First-principles data

| compound | symmetry | functional | remark | result |
|---|---|---|---|---|
| Fe<sub>5</sub>W | No. 216 | r²SCAN | - | cell volume V (24 atoms) 297.4 Å³; volume per atom 12.39 Å³ |
| HfAuNaO<sub>3</sub> | No. 12 | r²SCAN | - | cell volume V 1987 Å³; number of atoms in the cell 144 |
| InAl3P3As | Pm | r²SCAN | - | cell volume V 178.2 Å³; number of formula units Z 1 |
| Sn<sub>2</sub>SrCl<sub>6</sub> | No. 157 | optB86b-vdW | - | cell volume V 228.2 Å³; number of formula units Z 1; volume per atom 25.36 Å³ |
| Cu<sub>2</sub>AuPS<sub>4</sub> | No. 121 | r2SCAN+D4 | - | cell volume V (Z = 2) 288.5 Å³; volume per atom 18.03 Å³ |
| Pt<sub>3</sub>Sc<sub>2</sub>Si<sub>2</sub> | No. 55 | GGA-PBE | - | cell volume V 228.1 Å³; number of atoms in the cell 14 |
| SnNb<sub>2</sub>Hf | No. 11 | TM | - | cell volume V (Z = 2) 158.6 Å³; volume per atom 19.83 Å³ |
| Ru2Co | C2/c | PET-OMat-S (machine-learned potential) | - | cell volume V (12 atoms) 152.4 Å³ |
| Pd<sub>2</sub>NbZr<sub>3</sub> | No. 123 | r²SCAN | - | cell volume V 114.6 Å³; number of formula units Z 1; volume per atom 19.10 Å³ |
| La<sub>8</sub>GeSb<sub>5</sub> | No. 82 | r2SCAN+rVV10 | - | cell volume V 892.1 Å³; number of atoms in the cell 28 |
| Ti2NbIn | Fm-3m | r²SCAN | - | cell volume V (16 atoms) 289.0 Å³ |
| AlB2-type TiB2 | P6/mmm | GGA-PBEsol | - | cell volume V 25.11 Å³; number of atoms in the cell 3 |
| Nb<sub>3</sub>In<sub>2</sub>S<sub>6</sub> | No. 155 | r2SCAN+rVV10 | - | cell volume V (hexagonal axes, 33 atoms) 710.2 Å³ |
| NiFeTe | R3m | r²SCAN | - | cell volume V (hexagonal axes, Z = 3) 152.3 Å³ |
| AuCl<sub>3</sub> | No. 14 | optB88-vdW | - | cell volume V (16 atoms) 420.5 Å³ |
| AlGaP<sub>2</sub> | No. 115 | GGA-PBE | - | cell volume V 83.75 Å³; number of atoms in the cell 4; volume per atom 20.94 Å³ |
| Sc<sub>2</sub>BiF<sub>3</sub> | No. 107 | r2SCAN+rVV10 | - | cell volume V (Z = 26) 3083 Å³; volume per atom 19.76 Å³ |
| CdAgCuGeSTe<sub>3</sub> | No. 1 | r²SCAN | - | cell volume V (Z = 1) 222.6 Å³ |
| Sn<sub>5</sub>Ge<sub>6</sub>Si<sub>3</sub> | No. 160 | PET-OMat-S+D3(BJ) (machine-learned potential) | - | cell volume V (hexagonal axes) 1114 Å³; number of atoms in the cell 42 |
| Co5Al4Si | P4/mmm | HSE | doubtful | cell volume V 112.3 Å³; number of atoms in the cell 10 |
| SnMgSSe | No. 12 | optB88-vdW | - | cell volume V 375.2 Å³; number of atoms in the cell 16; volume per atom 23.45 Å³ |
| Ga<sub>4</sub>BAs<sub>5</sub> | No. 160 | GFN1-xTB (tight binding) | - | cell volume V (hexagonal axes) 653.6 Å³; number of formula units Z 3 |
| Hg<sub>7</sub>S<sub>4</sub>Se<sub>3</sub> | No. 160 | Stillinger-Weber (force field) | - | cell volume V (hexagonal axes) 1107 Å³; number of formula units Z 3 |
| Ga<sub>5</sub>Ni<sub>2</sub>La | No. 71 | r2SCAN+rVV10 | - | cell volume V (16 atoms) 265.6 Å³ |